[PET-OMat-S (machine-learned potential)] MoSiC2 (P63mc): softest optical mode frequency at q = 0 (negative if unstable) = 71.79 cm^-1
[r²SCAN] YMnPd (C2/m): theoretical band gap = 0.00 eV